Computed values

hexagonal Rh₆BeAs₄ (space group P6̄m2, #187)
functional: DFT-r2SCAN
conventional cell volume (11 atoms): 166.2 Å³
volume per atom: 15.11 Å³

hexagonal Ba₃SeTe₂ (space group P6̄m2, #187)
functional: rev-vdW-DF2
unit cell volume: 248.3 Å³
number of atoms in the cell: 6
volume per atom: 41.38 Å³

filled skutterudite GdFe₄Sb₁₂
functional: PBE+U
unit cell volume (34 atoms): 771.8 Å³

tetragonal Ba₂WTeO₈ (space group I4̄, #82)
functional: DFT-PBEsol
volume of the conventional unit cell (Z = 2): 397.0 Å³
volume per atom: 16.54 Å³

rhombohedral Na₂BrI (space group R3̄m, #166)
functional: DFT-PBEsol
cell volume V (hexagonal axes): 350.7 Å³
number of formula units Z: 3
volume per atom: 29.22 Å³

LuRbTe2 (space group I4/mcm)
functional: SevenNet-0 (machine-learned potential)
volume of the conventional unit cell: 656.2 Å³
number of formula units Z: 4

cubic Na₄Br₃F (space group Pm3̄m, #221)
functional: DFT-PBE
conventional cell volume (Z = 1): 197.6 Å³

NaYMnWO6 (space group P21)
functional: DFT-HSE06
unit cell volume (Z = 2): 237.4 Å³